Computed values

According to PBEsol+SOC, Ba2MnZn2As2O2 (I4/mmm) (remark: other calculations of this phase find no net moment) has a total spin moment per formula unit of 4.81 μB.